Computed values

| crystal | system | method | maximum first-shell Ge–neighbour separation r_max [Å] | strain along the (001) plane normal [%] |
|---|---|---|---|---|
| orthorhombic Cu₃Ge | -1.5% biaxial strain in the (001) plane | r²SCAN | 2.691 | 1.850 |